Simulation summary

compound & space group & case & theory & cutoff frequency for 50% of the phonon heat transport in 100 nm grains [cm-1] & cutoff frequency for 90% of the phonon heat transport in 100 nm grains [cm-1] \\
\hline
NiTeO$_4$ & Imma & 600 K & r2SCAN+U & 80 & 196 \\